## orthorhombic Dy$_2$OS$_2$ [Pnma, no. 62]
DFT (r2SCAN) results
u$_{rms}$(Dy) along a at 298 K: 0.082 Å
b-axis RMS displacement of Dy at 298 K: 0.074 Å
u$_{rms}$ of Dy along c at 298 K: 0.076 Å
u$_{rms}$(O) along a at 298 K: 0.077 Å
b-axis RMS displacement of O at 298 K: 0.075 Å
u$_{rms}$ of O along c at 298 K: 0.076 Å